DFT results

DFT-PBEsol predicts that vanadium dioxide(R) has a unit cell volume (Z = 2) of 57.84 Å³.
DFT-PBEsol predicts that ZrSi2O6 (C2) has a cell volume (18 atoms) of 282.5 Å³.
DFT (LDA) predicts that diamond-cubic germanium has a cell volume V of 182.2 Å³ and a number of atoms in the cell of 8.
DFT-r2SCAN gives Bi2SnS4 (Pnma) a cell volume V (28 atoms) of 756.0 Å³.
DFT-PBEsol gives orthorhombic TaVGa2 (Amm2) a cell volume (8 atoms) of 120.7 Å³.
r2SCAN+rVV10 predicts that monoclinic C8H2Br4S2 (C2/c) has a cell volume V (64 atoms) of 1107 Å³.
r2SCAN+rVV10 predicts that monoclinic Sn6H18F2N2Pd (C2/m) has a unit cell volume of 882.0 Å³, a number of atoms in the cell of 58 and a volume per atom of 15.21 Å³.
DFT-r2SCAN predicts that orthorhombic NaNO3 (sodium nitrate) (Fdd2) has a unit cell volume (Z = 8) of 497.2 Å³.
rev-vdW-DF2 gives orthorhombic WMo3Se8 (Imm2) a unit cell volume of 492.7 Å³ and a number of formula units Z of 2.
DFT-HSE06 gives monoclinic CsLiPdO2 (C2/m) a conventional cell volume of 370.5 Å³ and a number of formula units Z of 4.
rVV10 gives tetragonal ZrScAg8 (P4/m) a unit cell volume of 186.1 Å³ and a number of formula units Z of 1.
r2SCAN+rVV10 gives RbI2 (I4/mmm) a unit cell volume (Z = 4) of 565.4 Å³ and a volume per atom of 47.12 Å³.
DFT-r2SCAN predicts that YMg4Pt (Pmma) has a cell volume (12 atoms) of 268.3 Å³.
r2SCAN+rVV10 predicts that rhombohedral CsGa27Ge25Te26 (R3) has a volume of the conventional unit cell (hexagonal axes) of 7390 Å³ and a number of formula units Z of 3.
DFT-PBE gives cubic AlNbMo2 (Fm-3m) a volume of the unit cell (16 atoms) of 257.4 Å³.
DFT-r2SCAN predicts that monoclinic Na2ZrO3 (sodium zirconate) (C2/m) has a conventional cell volume of 297.8 Å³ and a number of formula units Z of 4.
DFT-PBEsol predicts that In4Te3S (Pm) has a unit-cell volume (8 atoms) of 223.9 Å³ and a volume per atom of 27.99 Å³.
DFT-PBEsol gives tetragonal LaScRh2Te2 (P-4m2) a volume of the unit cell (6 atoms) of 135.1 Å³.
DFT-r2SCAN predicts that orthorhombic Ga2Al2In3P7 (Imm2) has a cell volume of 630.7 Å³, a number of formula units Z of 2 and a volume per atom of 22.53 Å³.
DFT-PBE predicts that cubic Li2AgAl (F-43m) has a unit cell volume (Z = 4) of 250.7 Å³ and a volume per atom of 15.67 Å³.
DFT-PBEsol gives YLuFe2CGe2 (Cm) a volume of the conventional unit cell of 213.4 Å³ and a number of atoms in the cell of 14.
DFT (LDA) gives orthorhombic InGa2Al2P5 (Imm2) a unit cell volume of 417.8 Å³ and a number of formula units Z of 2.
PBE+U predicts that triclinic Sr3Ru2CoO9 (P-1) has a volume of the unit cell (Z = 2) of 384.9 Å³.
DFT-PBEsol gives bunsenite (nickel oxide) (remark: not the ground state; doubtful) a cell volume of 69.45 Å³, a number of atoms in the cell of 8 and a volume per atom of 8.682 Å³.
DFT-r2SCAN predicts that orthorhombic La3Cu9Ga2 (Immm) has a conventional cell volume (Z = 2) of 485.8 Å³.
DFT-r2SCAN predicts that Cd3BeTe4 (P-43m) has a volume of the conventional unit cell of 253.6 Å³ and a number of atoms in the cell of 8.
DFT-r2SCAN predicts that rhombohedral In2Al5P5Sb2 (R3m) has a unit-cell volume (hexagonal axes, 42 atoms) of 1024 Å³ and a volume per atom of 24.39 Å³.
DFT (LDA) gives trigonal Ti6O (P-31m) a unit cell volume (Z = 1) of 101.0 Å³.
PET-OMat-S (machine-learned potential) predicts that rhombohedral Co3AsO8 (R-3m) has a conventional cell volume (hexagonal axes, Z = 3) of 383.2 Å³.
rVV10 gives FeB-type MnB (Pnma) a unit cell volume (8 atoms) of 66.88 Å³.
PET-OMAD-S (machine-learned potential) gives hexagonal AgC6 (P6/mmm) a unit cell volume (Z = 1) of 91.05 Å³.
SevenNet-0 (machine-learned potential) gives monoclinic Y4HfZr3Sb4 (C2/m) a unit-cell volume of 610.0 Å³, a number of formula units Z of 2 and a volume per atom of 25.42 Å³.